With HSE06, we obtain for Mg4ZnS5 [I4/m] a unit cell volume (20 atoms) of 344.9 Å³ and a volume per atom of 17.24 Å³.
Calculations on Mn4N [Pm-3m] with MS-PBEl (remark: doubtful) yield a unit cell volume (Z = 1) of 61.68 Å³ and a volume per atom of 12.34 Å³.
Calculations on Pb2Si2CGe3 [Cmm2] with LDA yield a unit cell volume (Z = 4) of 703.5 Å³.
Calculations on Ni8VTa [Pmmm] with SevenNet-l3i5 (machine-learned potential) yield a unit cell volume (10 atoms) of 117.4 Å³.
With PET-OMAD-S (machine-learned potential), we obtain for AlPO4 [I-4] a unit cell volume of 189.5 Å³ and a number of atoms in the cell of 12.
With r²SCAN, we obtain for ordered W0.5Mo1.5N3 [P63/mcm] a unit cell volume (20 atoms) of 214.2 Å³ and a volume per atom of 10.71 Å³.
With r²SCAN, we obtain for Mg3Hf2TiPt6 [I4/mmm] a unit cell volume (24 atoms) of 396.7 Å³ and a volume per atom of 16.53 Å³.
Calculations on WMoS2Se2 [Cm] with optB88-vdW yield a unit cell volume of 481.1 Å³ and a number of atoms in the cell of 24.
With r²SCAN, we obtain for Cu3Ge [Pm-3m] a unit cell volume (Z = 1) of 49.60 Å³ and a volume per atom of 12.40 Å³.
With PBE, we obtain for UGdO4 [I41/amd] a unit cell volume (24 atoms) of 313.9 Å³ and a volume per atom of 13.08 Å³.
Calculations on ZnSn3O4 [Cmmm] with r²SCAN yield a unit cell volume of 227.6 Å³ and a number of atoms in the cell of 16.
With MACE-MPA-0+D3(BJ) (machine-learned potential), we obtain for GaTlZnO4 [R3m] a unit cell volume (hexagonal axes) of 264.1 Å³, a number of atoms in the cell of 21 and a volume per atom of 12.57 Å³.
With MACE-MPA-0 (machine-learned potential), we obtain for Nb4CoIr3 [I4/mmm] a unit cell volume of 251.8 Å³ and a number of atoms in the cell of 16.
With r2SCAN+rVV10, we obtain for BiLaS [P4/nmm] a unit cell volume (6 atoms) of 166.3 Å³.
With PBEsol, we obtain for Al6Ba4O12Te [I-43m] a unit cell volume (Z = 2) of 891.4 Å³.
With r2SCAN+rVV10, we obtain for Zn5S2SeTe2 [I-4m2] a unit cell volume of 465.2 Å³ and a number of atoms in the cell of 20.